tetragonal Ba2ScZn3Sn4 (space group P-4m2) was studied in r2SCAN meta-GGA, where its average Bader volume of Ba equals 28.3 Å3, its average Bader volume of Sc equals 14.3 Å3, its average Bader volume of Zn equals 20.5 Å3 and its average Bader volume of Sn equals 34.1 Å3.

Within r2SCAN meta-GGA, hexagonal Ti3Ir2Zn3 (space group P-62m) is found to have a real dielectric function ε1(633 nm) of 1.4 and an imaginary relative permittivity (2nk) at 633 nm of 27.

Within r2SCAN+SOC, cubic mercuric fluoride (remark: The undoped crystal's own electrons and holes change the coefficient by 10 μV/K or more up to 10¹⁸ per cm³ at 900 K, and the second set's often at heavier doping and lower temperature too. Those values hang on the gap, and on giving electrons and holes the same relaxation time. r2SCAN usually makes a gap too narrow. HSE06 gives these bands a gap of 2.48 eV) is found to have a thermoelectric power of the undoped crystal at 600 K with density-of-states scattering of -904 μV/K and a thermoelectric power of the undoped crystal at 900 K with density-of-states scattering of -591 μV/K.

Within r2SCAN+rVV10, a-AlYHfZrOx (Al:Y:Hf:Zr = 49:24:18:9) (remark: a learned potential made the glass; this method failed its lab check; its conductivities tend to be low) is found to have a κAF at 600 K of 1.10 W/m-K.

C5H6N2O3 (space group P21/c) was studied in r2SCAN+rVV10, where its E_hull equals 264 meV/atom, its cohesion energy equals 4.80 eV per atom and its density equals 1.63 g cm⁻³.

orthorhombic Sr2GdCu2GaO7 (space group Ima2) was studied in r2SCAN meta-GGA, where its magnetic moment per atom equals 0.00 μB/atom.

Cu2Sb-type manganese aluminum germanide (space group P4/nmm) was studied in r2SCAN meta-GGA, where its (ρλ)_max (worst transport axis) equals 20.7 ×10⁻¹⁶ Ω m² and its transport spin polarization equals 43 %.

Within r2SCAN+rVV10 with HSE06 band edges, GaSe/MoSe2 bilayer is found to have a ΔEc (GaSe relative to MoSe2) of 0.465 eV.

A substitutional gallium impurity at the germanium site (GaGe) in chalcopyrite magnesium germanium arsenide was studied in a hydrogen-like model (on r2SCAN's band mass) (remark: a hydrogen-like estimate), where its acceptor level above the VBM equals 0.03 eV and its ionisation energy of the defect's deepest level with respect to the closer band edge equals 0.03 eV.

Within OFR2, a substitutional lead impurity at the copper site (PbCu) in chalcopyrite copper indium telluride (on 1 of 8 sublattice sites) (remark: doubtful: it includes the strain energy of another functional's geometry) is found to have a ΔE_sub of 1.03 eV.

The (110) face of orthorhombic HfZrCuSi4 (space group Cmcm) (terminated by Hf over Si) was studied in r2SCAN meta-GGA, where its outward displacement of the outermost Hf atoms relative to the slab centre equals -0.23 Å.

IrCo2PdGa4 (space group C2/m) (C2/m order) was studied in r2SCAN meta-GGA, where its DOS near EF (about ±0.4 eV) equals 0.341 states/eV per atom, its spin polarisation near the Fermi level equals 9.46 %, its largest local spin magnetic moment μ_spin equals 1.287 Bohr magnetons and its energy per atom referenced to the R-3m atomic arrangement equals 3.328 meV/atom.

Within r2SCAN meta-GGA, hafnium tin carbide MAX phase is found to have a mean force-constant self-term for Hf of 237 N/m, a mean force-constant self-term for Sn of 110 N/m and a mean force-constant self-term for C of 226 N/m.

Within r2SCAN meta-GGA, orthorhombic CuFeNi4 (space group Pmmm) is found to have a magnetic moment per atom of 0.88 μB/atom.

Within r2SCAN meta-GGA, trigonal BaLa2Se3 (space group P-3m1) is found to have a lowest zone-center optical phonon frequency (negative if imaginary) of 73.02 cm⁻¹.

Within PET-OMat-S (machine-learned potential), cubic Mg2NiAg (space group Fm-3m) is found to have a lowest zone-center optical phonon frequency (negative if imaginary) of 101.5 cm⁻¹.

monoclinic ScCuZn3 (space group P21/m) was studied in r2SCAN meta-GGA, where its magnitude of the Cu quadrupole coupling constant equals 13.8 MHz and its highest nuclear quadrupole resonance frequency of copper equals 6.88 MHz.

Within RPA@r2SCAN, cubic Ir2CuGa (space group Fm-3m) is found to have a ΔHf of -0.16 eV per atom.

Within r2SCAN+rVV10, orthorhombic RbAgMnSe2 (space group Cmme) is found to have a highest spin moment in any atom-centred sphere of 4.14 Bohr magnetons.

Within r2SCAN with HSE06 band edges, Al on Zr's site in NaRhZrO4 (space group Imma) (in the growth that favours it most) (remark: further charges may be stable) is found to have a formation energy (charge 0, Fermi level at VBM) of 0.50 eV and a formation energy (charge -1, Fermi level at VBM) of 1.10 eV.

rhombohedral BaMoF6 (space group R-3) was studied in DFT (PBEsol), where its lattice constant a equals 6.381 Å, its c lattice constant equals 15.65 Å, its density equals 3.135 g cm⁻³ and its avg. NN distance rNN equals 2.030 Å.

Within r2SCAN meta-GGA, rhombohedral ThB2C (space group R-3m) is found to have an average Bader charge of Th of 1.97 e, an average Bader charge of B of 0.27 e and an average Bader charge of C of -2.50 e.

amorphous SiO2/HfO2 with an oxide layer of Pr was studied in r2SCAN meta-GGA (remark: a learned potential made the glass), where its ΔVth equals -0.682 V, its thickness increment Δt equals 2.85 Å and its energy per cation relative to the crystalline oxide equals -0.422 eV.

Within r2SCAN+U+rVV10, rhombohedral Mg3CoCl8 (space group R-3m) (T = 300 K) is found to have a lattice thermal conductivity along the a axis of 6.7 W/m-K, a b-axis lattice thermal conductivity of 6.7 W/m-K and a lattice part of the thermal conductivity along c of 1.3 W/m-K.

trigonal Na2Ta2Se3S (space group P3m1) was studied in MGGAC, where its calculated smallest direct gap equals 1.332 eV.

Sr2CuSbS5 (space group Cmc21) was studied in r2SCAN meta-GGA, where its energy separation ΔE to the next valence band equals 0.00 eV.

Within r2SCAN+U+rVV10, monoclinic W6PCl17 (space group C2) is found to have an elastic shear modulus of 9.9 GPa, a Young's modulus of elasticity of 24.8 GPa, a Poisson's coefficient ν of 0.25, a density of 5.10 g cm⁻³, a hydrostatic bulk modulus of 16.5 GPa and an A^U of 0.52.

monoclinic NaErCl4 (space group P2/c) was studied in r2SCAN+rVV10, where its K0 equals 25 GPa.

tetragonal YCuMg14O16 (space group P4/mmm) was studied in r2SCAN meta-GGA, where its electron band mass equals 0.37 m_e.

Within PET-OMAD-S+D3(BJ) (machine-learned potential), a 2D sheet of monoclinic HfTeSe4 (space group P2/m) (4L) is found to have a cleaving energy of 0.65 J/m².

hexagonal YFe4B (space group P6/mmm) was studied in r2SCAN meta-GGA (remark: metallic, and in good metals electrons carry most of the heat), where its B/G equals 1.70, its P-wave velocity VP equals 6.26 km s⁻¹, its vt equals 3.60 km s⁻¹, its average sound velocity equals 3.99 km s⁻¹, its Debye temperature TD equals 504 K and its lower limit of lattice thermal conductivity equals 1.3 W/m-K.

Within r2SCAN meta-GGA, Pa2AgAl3 (space group P63/mmc) is found to have an average Bader volume of Pa of 24.2 Å3, an average Bader volume of Ag of 23.9 Å3 and an average Bader volume of Al of 15.7 Å3.